First-principles data

When K₂TlCdBr₆ (space group P2₁/c) is calculated with r²SCAN+rVV10, the states at the Fermi level per eV per atom of its element (Tl 6s) is 1.33, the states at the Fermi level per eV per atom of its element (Tl 6p) is 0.014, the states at the Fermi level per eV per atom of its element (Cd 4d) is 0.024 and the states at the Fermi level per eV per atom of its element (Br 4p) is 0.37.
We ran r²SCAN on Nb₅Ga₃B (space group P6₃/mcm) and found that its density is 8.12 g/cm³, its energy above competing phases is -18 meV/atom, its cohesive energy is 5.76 eV/atom and its states at Fermi level is 0.31 per eV per atom.
We ran r²SCAN on CaGe₂NbO₇ (space group C2) (remark: without LO-TO splitting) and found that its highest zone-center phonon is 874 cm-1.
We ran r²SCAN on YPd2Al (space group P63/mmc) and found that its plasma frequency is 5.17 eV, its rms Fermi velocity is 5.78 ×10⁵ m/s, its resistivity times mean free path is 11.7 ×10⁻¹⁶ Ω m², its lowest plasma frequency is 4.35 eV, its highest plasma frequency is 5.53 eV and its resistivity times mean free path along best axis is 10.6 ×10⁻¹⁶ Ω m².
We ran r²SCAN on MgAuZn (space group I4mm) and found that its permittivity at 633 nm (ε1) is -11 and its permittivity at 633 nm (ε2) is 17.
We ran HSE on N_O–Cuᵢ in monoclinic hafnia (space group P2₁/c) (remark: the host may rearrange around N_O–Cu_i(+6); N_O–Cu_i(+6) may not be converged; the host may rearrange around N_O(+6); N_O(+6) may not be converged) and found that its binding energy (positive if they attract) (Fermi level at the host's own trapped hole's level) is -2.55 eV.
We ran r²SCAN on FePdPtAg (space group P4mm) and found that its field gradient's asymmetry (Ag) is 0.00.
We ran HSE on the (201̄) facet of chromium dibromide (space group C2/m) (Br-terminated, with Cr beneath, from the bulk band edges) and found that its surface ionization energy is 6.51 eV.
When Ti3Mn3Sn2 (space group Pn-3m) is calculated with r²SCAN, the bulk modulus is 96 GPa.
We ran r²SCAN on Zr₆Pd₇Al₁₆ (space group Fm3̄m) and found that its vibrational free energy (50 K) is 41 meV/atom, its vibrational free energy (100 K) is 39 meV/atom, its vibrational free energy (200 K) is 25 meV/atom, its vibrational free energy (298 K) is 1 meV/atom, its vibrational free energy (600 K) is -113 meV/atom and its vibrational free energy (1000 K) is -322 meV/atom.
We ran r²SCAN+rVV10 on PdHg(110)/Au(111) and found that its work of separation is 2.11 J/m², its shortest distance across is 2.70 Å and its contact potential is -0.651 eV.
We ran HSE on KCu₂S₃ (space group Cmcm) and found that its calculated band gap is 0.00 eV.